Computed values

[the study of adsorption in HSE06+D4 (starting from r2SCAN's structures)] La₂MoN₃ (Immm), (001) face: HSE06-D4 Ead of Cl = -2.37 eV